Simulation summary

When HfPtAg₂ (I4/mmm, #139) is calculated with DFT-r2SCAN, the unit cell volume is 138.4 Å³ and the number of atoms in the cell is 8.

When Ag₅AuO₄ (C2/m, #12) is calculated with DFT-r2SCAN, the unit-cell volume is 330.7 Å³, the number of atoms in the cell is 20 and the volume per atom is 16.54 Å³.

We ran DFT-r2SCAN on Nb₂O₅ (P2/m, #10) and found that its cell volume V (Z = 1) is 96.67 Å³ and its volume per atom is 13.81 Å³.

We ran DFT-PBEsol on V₃Mo₈ (C2/m, #12) and found that its volume of the unit cell is 321.9 Å³ and its number of atoms in the cell is 22.

When Pt₂O₃ (Cm, #8) is calculated with DFT-r2SCAN, the cell volume is 1808 Å³, the number of formula units Z is 32 and the volume per atom is 11.30 Å³.

When K₃SbO₄ (P2/c, #13) is calculated with r2SCAN+rVV10, the unit cell volume (16 atoms) is 254.4 Å³ and the volume per atom is 15.90 Å³.

When Ba₃(O₂)₄ (P1̄, #2) is calculated with DFT-r2SCAN, the volume of the conventional unit cell (11 atoms) is 187.3 Å³ and the volume per atom is 17.03 Å³.

We ran DFT-r2SCAN on InGaP₂ (P3m1, #156) and found that its unit cell volume is 91.87 Å³, its number of formula units Z is 1 and its volume per atom is 22.97 Å³.

We ran r2SCAN+rVV10 on Hg₄MnIn₂Te₈ (I4̄m2, #119) and found that its unit cell volume (Z = 2) is 1026 Å³.

When Zr₃GaP (Cmcm, #63) is calculated with DFT-r2SCAN, the unit cell volume is 403.8 Å³ and the number of formula units Z is 4.

We ran r2SCAN+rVV10 on PuH2Cl8 (P-1) and found that its cell volume is 272.2 Å³ and its number of formula units Z is 1.

We ran DFT-PBE on PrMnB₃C (Pbam, #55) and found that its cell volume is 241.7 Å³ and its number of atoms in the cell is 24.